Calculated properties

Li4RuSbO6 [C2] was studied in r2SCAN meta-GGA, where its electron density of states mass equals 24 m_e, its effective density of conduction states at 300 K equals 3e+21 per cm³, its distance to the next conduction band of its spin equals 1.52 eV, its hole mass equals 13 m_e, its hole density of states mass equals 14 m_e and its effective density of valence states at 300 K equals 1.3e+21 per cm³. FeTe [Cmme] was studied in r2SCAN+rVV10, where its mean phonon frequency (Fe) equals 181 cm-1 and its mean phonon frequency (Te) equals 111 cm-1. Within r2SCAN meta-GGA, CoMg<sub>2</sub>H<sub>4</sub> [Cmcm, No. 63] is found to have an energy of formation of -0.24 eV/atom. Within r2SCAN meta-GGA, Ru<sub>2</sub>VB [P2<sub>1</sub>/m, No. 11] is found to have an energy of formation of -0.41 eV/atom. An oxygen vacancy defect in Li<sub>2</sub>W<sub>2</sub>O<sub>7</sub> (lithium ditungstate) [P-1, No. 2] (site 2i at 0.08 0.71 0.87) was studied in r2SCAN with HSE06 band edges, where its unpaired electrons (charge +2) equals 0.00, its unpaired electrons (charge +1) equals 1 and its unpaired electrons (charge 0) equals 0.00. Substitutional cobalt on the cadmium site in CdAg<sub>2</sub>O<sub>4</sub> [I4<sub>1</sub>/a, No. 88] was studied in r2SCAN with HSE06 band edges (remark: further charges may be stable), where its emission width at 300 K (hole capture at charge 0) equals 0.26 eV. Within GGA-PBEsol, SnGa<sub>4</sub>Ba<sub>4</sub>Se<sub>12</sub> [P-42<sub>1</sub>c, No. 114] is found to have a lattice constant a of 13.621 Å and a lattice constant c of 6.409 Å. In the lab, it shows a = 13.607, c = 6.51 Å (tetragonal). Ti<sub>4</sub>ON<sub>3</sub> [Pm-3m, No. 221] was studied in r2SCAN meta-GGA, where its plasma energy equals 7.7 eV, its root mean square Fermi speed equals 0.67 ×10⁶ m/s, its states of both spins at Fermi level equals 0.47 per eV per atom, its electron phonon coupling lambda equals 1.19, its transport electron phonon coupling equals 1.66 and its phonon energy below which half of the transport coupling lies equals 21 meV. RuMgP [Pnma, No. 62] was studied in r2SCAN meta-GGA, where its mean Bader basin volume (Mg) equals 5.5 Å³, its mean Bader basin volume (Ru) equals 19.4 Å³ and its mean Bader basin volume (P) equals 18.9 Å³. AuBa<sub>2</sub>Si<sub>3</sub> [Fddd, No. 70] was studied in r2SCAN meta-GGA, where its mean Bader charge (Ba) equals 1.26 e, its mean Bader charge (Au) equals -1.09 e and its mean Bader charge (Si) equals -0.47 e. GaInBa<sub>2</sub>Se<sub>5</sub> [Cmc2<sub>1</sub>, No. 36] was studied in r2SCAN+rVV10, where its band centre from the valence band top (filled shells, Ga 4s) equals -6.69 eV, its electrons per atom (filled shells, Ga 4p) equals 1.7, its electrons per atom (filled shells, Se 4p) equals 4.9 and its band centre from the valence band top (filled shells, Se 4p) equals -1.62 eV. Within r2SCAN meta-GGA, YMg<sub>5</sub> [P4/mmm, No. 123] is found to have an energy of formation of -0.05 eV/atom. Within r2SCAN meta-GGA, SrRh2Ge [Cmcm] is found to have an electrons per atom (filled shells, Rh 4d) of 8.6, a band centre from the Fermi level (filled shells, Rh 4d) of -2.32 eV, an electrons per atom (filled shells, Ge 4s) of 1.4, a band centre from the Fermi level (filled shells, Ge 4s) of -9.22 eV, an electrons per atom (filled shells, Ge 4p) of 2.8 and a band centre from the Fermi level (filled shells, Ge 4p) of -3.45 eV. Holes in NaCl-type praseodymium nitride was studied in r2SCAN + SOC (remark: The undoped crystal's own electrons and holes change the coefficient by 10 μV/K or more up to 10¹⁹ per cm³ at 300 K, up to 10²⁰ at 600 K and up to 10²⁰ at 900 K, and the second set's often at heavier doping and lower temperature too. Those values, of which some even have their sign reversed, hang on the gap, and on giving electrons and holes the same relaxation time. r2SCAN usually makes a gap too narrow. In the DFT code and without spin-orbit coupling, HSE06 gives these bands a gap of 0.54 eV), where its Seebeck coefficient at 300 K (doping 1e+18 per cm³) equals -47 μV/K, its Seebeck coefficient at 300 K (doping 1e+19 per cm³) equals 169 μV/K, its Seebeck coefficient at 300 K (doping 1e+20 per cm³) equals 161 μV/K and its Seebeck coefficient at 300 K (doping 1e+21 per cm³) equals 70 μV/K. A sulfur vacancy defect in Cu<sub>3</sub>P<sub>4</sub>S<sub>3</sub>Br<sub>3</sub> [Pnma, No. 62] (site 4c at 0.44 0.25 0.38) was studied in r2SCAN with HSE06 band edges, where its emission width at 300 K (hole capture at charge -1) equals 0.43 eV. Within HSE06 hybrid DFT, SrScSi4N7 [P63mc] is found to have a calculated band gap of 4.34 eV.